We ran r²SCAN+rVV10 on a HfSiO4(100) (I4_1/amd)/TiAl(001) (P4/mmm) junction (remark: an idealized interface; this method failed its lab check) and found that its inverse interface capacitance with relaxed ions is -0.9 m²/F and its added equivalent oxide thickness with relaxed ions is -0.3 Å.
When a LaOCl(001) (P4/nmm)/Ir(100) (Fm-3m) junction is calculated with r²SCAN+rVV10 (remark: an idealized interface; this method failed its lab check), the inverse interface capacitance with relaxed ions is -0.5 m²/F and the added equivalent oxide thickness with relaxed ions is -0.2 Å.